{"formula": "LaNa2SbS4", "sg": "P2/m, No. 10", "xc": "PET-OMAD-S (machine-learned potential)", "unit-cell volume (8 atoms) [Å³]": 189.0, "volume per atom [Å³]": 23.62}
{"formula": "IrMoTa2", "sg": "Fm-3m, No. 225", "xc": "PBEsol", "unit cell volume [Å³]": 256.3, "number of atoms in the cell": 16, "volume per atom [Å³]": 16.02}